DFT results

| compound | symmetry | functional | result |
|---|---|---|---|
| NbV₆Mo₂ intermetallic | C2/m, No. 12 | DFT-r2SCAN | volume magnetization μ_0M 0.13 T; P(E_F) -11 % |
| KLi₂TiCl₆ (potassium lithium titanium chloride) | P-1, No. 2 | r2SCAN+U+rVV10 | volume magnetization μ_0M 0.047 T |
| Li₄CuPu₃S₈ (lithium copper plutonium sulfide) | R-3m, No. 166 | DFT-r2SCAN | volume magnetization μ_0M 0.48 T; P(E_F) 100 % |
| Cs₃Ca₂NpS₆ (cesium calcium neptunium sulfide) | C2/m, No. 12 | r2SCAN+rVV10 | volume magnetization μ_0M 0.067 T |
| Mn₃Co intermetallic | P4/mmm, No. 123 | DFT-r2SCAN | volume magnetization μ_0M 1.12 T; P(E_F) 25 % |
| Na₃Ce₂(CO₃)₄F | P6₃/mmc, No. 194 | r2SCAN+U | volume magnetization μ_0M 0.092 T |
| Ca₆InO₈ (calcium indium oxide) | Fm-3m, No. 225 | DFT-r2SCAN | volume magnetization μ_0M 0.054 T; P(E_F) -100 % |
| Ba₈Au₃Zn intermetallic | R-3m, No. 166 | r2SCAN+rVV10 | volume magnetization μ_0M 0.012 T; P(E_F) 1 % |
| LiPbRu2O8 | C2/m | DFT-r2SCAN | volume magnetization μ_0M 0.19 T; P(E_F) 100 % |
| SrAg₂RhF₈ (strontium silver rhodium fluoride) | P2/m, No. 10 | DFT-r2SCAN | volume magnetization μ_0M 0.068 T; P(E_F) -99 % |
| Na₂CuMnI₆ (sodium copper manganese iodide) | R3, No. 146 | r2SCAN+U+rVV10 | volume magnetization μ_0M 0.14 T; P(E_F) 99 % |
| Ni8RhPt2 | C2/m | DFT-r2SCAN | volume magnetization μ_0M 0.73 T; P(E_F) -74 % |
| MgZr₂Zn₃ intermetallic | P4/mmm, No. 123 | DFT-r2SCAN | volume magnetization μ_0M 0.090 T; P(E_F) -16 % |
| PuVBr₆ (plutonium vanadium bromide) | C2/m, No. 12 | r2SCAN+U+rVV10 | volume magnetization μ_0M 0.34 T; P(E_F) 100 % |
| 2H-AgNiO2 | P63/mmc | r2SCAN+U | volume magnetization μ_0M 0.25 T; P(E_F) 100 % |
| Mg₁₆MoAl₁₂ intermetallic | R3m, No. 160 | DFT-r2SCAN | volume magnetization μ_0M 0.016 T; P(E_F) -5 % |
| NiPt(BO3)2 | R-3 | r2SCAN+U | volume magnetization μ_0M 0.26 T |
| RbCu₂RhCl₈ (rubidium copper rhodium chloride) | P-3, No. 147 | r2SCAN+rVV10 | volume magnetization μ_0M 0.085 T |
| Nb3Fe8Ir | R3m | DFT-r2SCAN | volume magnetization μ_0M 1.32 T; P(E_F) 0.0 % |
| TlIn₂PuCl₆ (thallium indium plutonium chloride) | P2₁/c, No. 14 | r2SCAN+U | volume magnetization μ_0M 0.18 T |
| CaCuHg₂F₈ (calcium copper mercury fluoride) | P-1, No. 2 | r2SCAN+U | volume magnetization μ_0M 0.072 T |
| VFeCu | Cmcm | DFT-r2SCAN | volume magnetization μ_0M 0.14 T; P(E_F) -34 % |
| Ta4VB6 | Cmmm | DFT-r2SCAN | volume magnetization μ_0M 0.010 T; P(E_F) 0.0 % |
| Ra₂EuB₆O₁₂ | R-3, No. 148 | DFT-r2SCAN | volume magnetization μ_0M 0.28 T; P(E_F) 84 % |